1. Li2BaSrH6 (space group Fm-3m, no. 225): G0W0@r²SCAN theoretical direct–fundamental quasiparticle gap difference (G₀W₀, electron–hole interaction neglected) 0.00 eV
2. GeSi2O6 (space group I-42d, no. 122): G0W0@r²SCAN theoretical direct–fundamental quasiparticle gap difference (G₀W₀, electron–hole interaction neglected) 0.00 eV
3. RbKLiAlF6 (space group F-43m): G0W0@r²SCAN theoretical direct–fundamental quasiparticle gap difference (G₀W₀, electron–hole interaction neglected) 0.00 eV
4. Na2SrSe2 (space group P-3m1, no. 164): G0W0@r²SCAN theoretical direct–fundamental quasiparticle gap difference (G₀W₀, electron–hole interaction neglected) 0.00 eV
5. MgSnF6 (space group R-3): G0W0@r²SCAN theoretical direct–fundamental quasiparticle gap difference (G₀W₀, electron–hole interaction neglected) 0.00 eV